Task: estimate the HISS result for PdTa$_2$Sb$_3$ (No. 115).
Answer: volume of the conventional unit cell (Z = 1) 119.4 Å³

Task: estimate the DFT-PBE result for Y3TaO7 (Cmcm).
Answer: unit cell volume 590.5 Å³ and number of formula units Z 4

Q: What does DFT-r2SCAN give for SnIn$_4$O$_7$ (No. 31)?
A: The conventional cell volume is 379.9 Å³ and the number of formula units Z is 2.

Q: What does rVV10 give for MoCl$_4$ (No. 12)?
A: The unit cell volume (20 atoms) is 461.7 Å³ and the volume per atom is 23.08 Å³.

Task: estimate the DFT-PBE result for SnGeTe$_2$ (No. 8).
Answer: cell volume (8 atoms) 244.9 Å³ and volume per atom 30.62 Å³

Q: What does DFT-PBEsol give for AgFe$_2$S$_4$ (No. 227) (remark: not the ground state)?
A: The cell volume V is 899.9 Å³ and the number of atoms in the cell is 56.

Task: estimate the MACE-MPA-0 (machine-learned potential) result for NiCo$_5$Rh$_4$ (No. 187).
Answer: unit-cell volume 125.7 Å³, number of atoms in the cell 10 and volume per atom 12.57 Å³

Q: What does DFT-PBEsol give for PbSi3CGe3 (Cm)?
A: The unit cell volume (Z = 2) is 317.6 Å³.

Task: estimate the DFT-HSE06 result for Ta2Al3In (Fmmm).
Answer: unit cell volume 530.1 Å³ and number of formula units Z 4

Task: estimate the DFT-PBEsol result for InAl2PAs2 (Immm).
Answer: conventional cell volume 225.4 Å³ and number of atoms in the cell 12

Q: What does DFT-r2SCAN give for AlLaTe$_2$ (No. 6)?
A: The unit cell volume (4 atoms) is 119.1 Å³.

Task: estimate the DFT (LDA) result for Zr$_2$SrBaO$_6$ (No. 160).
Answer: cell volume (hexagonal axes) 421.2 Å³ and number of formula units Z 3